Computed values

Cd2GaF7 in C2/m by DFT (r2SCAN) → formation energy -2.58 eV per atom
NaPS2 in C2/c by DFT (LDA) → formation energy -0.67 eV per atom
Ti5Ga3 in Cmmm by hybrid DFT (HSE06) → formation energy -0.41 eV per atom
Y2ZnGa8 in P4/mmm by DFT (r2SCAN) → formation energy -0.36 eV per atom